Computed values

1. YAu6In (No. 25): r2SCAN Y 4d partial density of states at the Fermi level per eV per Y atom 0.55, Au 5d partial density of states at the Fermi level per eV per Au atom 0.070, In 5s partial density of states at the Fermi level per eV per In atom 0.16, In 5p partial density of states at the Fermi level per eV per In atom 0.31
2. Mg5Zn24 (I-43m): r2SCAN Zn 3d partial density of states at the Fermi level per eV per Zn atom 0.007
3. TiCoIrIn (No. 216): r2SCAN Ti 3d partial density of states at the Fermi level per eV per Ti atom 0.50, Co 3d partial density of states at the Fermi level per eV per Co atom 0.27, Ir 5d partial density of states at the Fermi level per eV per Ir atom 0.26, In 5s partial density of states at the Fermi level per eV per In atom 0.020, In 5p partial density of states at the Fermi level per eV per In atom 0.19
4. ErPt2 (No. 227): r2SCAN Er 5d partial density of states at the Fermi level per eV per Er atom 0.54, Pt 5d partial density of states at the Fermi level per eV per Pt atom 0.27